DFT results

AM05 predicts that Sb5BP6 (space group C2/m) has a volume of 21.3 Å³ per atom.
HSE06 predicts that sodium strontium antimonide (NaSrSb) (space group F-43m) has a calculated least direct gap of 2.23 eV.